When SrIrGe₃ (I4mm, #107) is calculated with SevenNet-0 (machine-learned potential), the unit-cell volume (Z = 2) is 209.8 Å³. We ran PET-OMAD-S (machine-learned potential) on SnS₃ (P4/nmm, #129) and found that its volume of the conventional unit cell (8 atoms) is 168.1 Å³ and its volume per atom is 21.02 Å³. When Y4Sc3 (I4/mmm) is calculated with BEEF-vdW, the unit cell volume is 403.5 Å³ and the number of formula units Z is 2. We ran HSEsol on CrFe₄Pd (F4̄3m, #216) and found that its cell volume is 324.3 Å³ and its number of formula units Z is 4. We ran r²SCAN on BiWO₂ (P2/c, #13) and found that its volume of the unit cell (Z = 2) is 128.2 Å³ and its volume per atom is 16.03 Å³. When Al₅InPAs₅ (R3, #146) is calculated with PET-OMAD-S+D3(BJ) (machine-learned potential), the unit cell volume (hexagonal axes, Z = 3) is 813.0 Å³. We ran PBEsol on Hg5S3SeTe (R3m) and found that its conventional cell volume (hexagonal axes) is 832.5 Å³ and its number of formula units Z is 3. When GeNbO4 (Pc) is calculated with r²SCAN, the conventional cell volume is 276.2 Å³ and the number of atoms in the cell is 24. When Cs₂ThCl₆ (P3̄m1, #164) is calculated with PBE, the unit cell volume (Z = 1) is 329.0 Å³. When Mg₂SnTiO₆ (Pmm2, #25) is calculated with PBE, the volume of the unit cell (10 atoms) is 137.7 Å³. We ran r²SCAN on Sc₁₆HfSi₁₅O₅₆ (R3̄m, #166) and found that its cell volume (hexagonal axes) is 2453 Å³, its number of atoms in the cell is 264 and its volume per atom is 9.290 Å³. When CrNbO₄ (Cmmm, #65) is calculated with r2SCAN+U, the unit-cell volume (12 atoms) is 130.2 Å³. We ran PBEsol on Fr₂NbSeI₅ (I4mm, #107) and found that its unit-cell volume is 729.5 Å³ and its number of atoms in the cell is 18. We ran MACE-MPA-0 (machine-learned potential) on Be₂AlGaSi₂As₆ (P1, #1) and found that its unit cell volume is 249.9 Å³ and its number of atoms in the cell is 12. When Sn₂Ge₅Pb (R3m, #160) is calculated with PET-OMat-S (machine-learned potential), the cell volume V (hexagonal axes, 24 atoms) is 698.2 Å³ and the volume per atom is 29.09 Å³. We ran HSE06 on K₂HfH₆ (P6̄2m, #189) and found that its cell volume is 113.1 Å³, its number of formula units Z is 1 and its volume per atom is 12.57 Å³. We ran r²SCAN on Rb₃Sn₂(SO₄)₂Cl₃ (C2/m, #12) and found that its conventional cell volume (36 atoms) is 771.1 Å³. We ran SevenNet-l3i5 (machine-learned potential) on Cu₂AlGaO₄ (P3̄m1, #164) and found that its cell volume V is 86.17 Å³, its number of formula units Z is 1 and its volume per atom is 10.77 Å³. We ran BLYP on IrCuGa4 (P4/mmm) and found that its unit cell volume is 110.9 Å³, its number of formula units Z is 1 and its volume per atom is 18.49 Å³. When FeCu (P4/mmm, #123) is calculated with PW91, the cell volume is 23.94 Å³ and the number of atoms in the cell is 2. We ran PBE on ordered Cd₀.₅Zn₀.₅Te (P3m1, #156) and found that its unit cell volume is 131.4 Å³ and its number of atoms in the cell is 4. When Ho₆HgSe₄ (Cmcm, #63) is calculated with r2SCAN+rVV10, the conventional cell volume (Z = 4) is 1081 Å³. When KMgF₃ fluoroperovskite is calculated with PBEsol, the cell volume V (5 atoms) is 63.15 Å³. When AlCrRhO₆ (P4₂nm, #102) is calculated with r²SCAN, the unit cell volume is 172.3 Å³ and the number of atoms in the cell is 18.